DFT results

MnI2·2H2O (space group Imm2) | r2SCAN+rVV10 | total magnetic moment per formula unit: 0.00 μB
Au2CoIn (space group Pmmm) | HSE06 | net moment: 0.00 μB/formula unit
Ni3Pt4 (space group R3) | r2SCAN | magnetic moment: 4.17 μB per formula unit
O6PbSrTi2 (space group I4mm) | r2SCAN | net moment: 0.00 μB/formula unit
Cs2Li2O4Si (space group P-1) | r2SCAN | total magnetic moment: 0.00 μB/formula unit
IrNi3Rh3W (space group P-4m2) | PBEsol (remark: another spin order may be lower) | magnetic moment per formula unit: 1.14 μB
Ce3Ge2Rh2 (space group Pbcm) | r2SCAN | net moment per formula unit: 0.00 μB
As3Ba5O13 (space group P6_3/m) | r2SCAN | net magnetic moment: 0.00 μB per formula unit
AsO3Ti (space group P2_1/c) | r2SCAN+U+rVV10 | magnetic moment: 0.00 μB per formula unit
KLiS (space group P4/nmm) | HSE06 | magnetic moment per formula unit: 0.00 μB
SrYHg2 (space group Fm-3m) | r2SCAN | total magnetic moment per formula unit: 0.00 μB
Cr5RbSe4Te4 (space group C2/m) | r2SCAN | magnetic moment per formula unit: 15.00 μB
Ce2N3Re (space group Immm) | r2SCAN | net moment: 0.00 μB/formula unit
AsCa3Cl3 (space group Pm-3m) | r2SCAN | net moment m per formula unit: 0.00 μ_B
LiLuO2 (space group R-3m) | r2SCAN | total magnetic moment: 0.00 μB per formula unit
Fe4Co3 (space group R-3m) | LDA | net moment m per formula unit: 15.54 μ_B
CrVO2(OH)2 (space group C2/m) | r2SCAN+rVV10 | magnetic moment per formula unit: 0.00 μB
Hg8S15SeSr8 (space group P1) | r2SCAN | magnetic moment per formula unit: 0.00 μB
CoGaGe2 (space group P4/nmm) | r2SCAN | total magnetic moment: 0.00 μB per formula unit
Bi2CoO6Ru (space group P4/mmm) | PBE (remark: another spin order may be lower) | net magnetic moment: 3.20 μB/formula unit
trisodium thioantimonite (space group P2_13) | r2SCAN+rVV10 | total spin moment: 0.00 μB/formula unit
Au2CuMn3Sn2 (space group Amm2) | rSCAN (remark: another spin order may be lower) | net magnetic moment: 11.58 μB/formula unit
PdSe2Tl2 (space group Cmmm) | r2SCAN+rVV10 | magnetic moment: 0.00 μB/formula unit
Ag2S3Si (space group Cmc2_1) | r2SCAN | net moment: 0.00 μB/formula unit